formula  space group  system  theory  remark  result
orthorhombic Cu<sub>2</sub>SiO<sub>3</sub>  Cmc2<sub>1</sub>, No. 36  -  r²SCAN  -  V/N 13.4 A^3/atom
cubic BaSnO3  Pm-3m  Dy on Ba's site, in the growth that favours it most  r2SCAN with HSE06 band edges  further charges may be stable  energy of formation for net charge +1 with the electron chemical potential at the VBM -1.36 eV; energy of formation for net charge 0 with the electron chemical potential at the VBM 1.15 eV
P4<sub>1</sub>2<sub>1</sub>2 SiO<sub>2</sub>(001) deposited on Fd-3m MgSc<sub>2</sub>S<sub>4</sub>(100)  -  -  r2SCAN+rVV10  -  shortest nearest-neighbour distance across the interface 1.89 angstrom
monoclinic C<sub>22</sub>H<sub>12</sub>S<sub>2</sub>  P2<sub>1</sub>, No. 4  -  r2SCAN+rVV10  -  energy above the ground-state hull 156 meV/atom; atomization energy per atom 5.61 eV atom⁻¹; D<sub>calc</sub> 1.54 g/cm3
CaPd2Sn  Pmmn  -  GGA-PBEsol  -  bulk modulus 48 GPa
tetragonal La<sub>4</sub>GeSe<sub>3</sub>  I4/mmm, No. 139  -  r2SCAN+rVV10  -  ΔH<sub>f</sub> -2.03 eV atom⁻¹
BaZn(BO3)F  P-6  -  r²SCAN  -  ε<sub>∞</sub> 2.90; ε<sub>ionic</sub> 6.92; optical refractive index 1.70; birefringence magnitude 0.045; normal-incidence reflectivity from ε<sub>∞</sub> 0.068; electronic part of the polarisability (α<sub>el</sub>) 8.82 Å³ per formula unit
monoclinic Hg(AsF<sub>6</sub>)F  P2<sub>1</sub>/c, No. 14  -  r2SCAN+rVV10  -  elastic stiffness C44 4.3 GPa; elastic stiffness C55 5.5 GPa; elastic stiffness C66 1.3 GPa; elastic stiffness C15 -1.2 GPa; elastic stiffness C25 -2.1 GPa; elastic stiffness C35 -5.4 GPa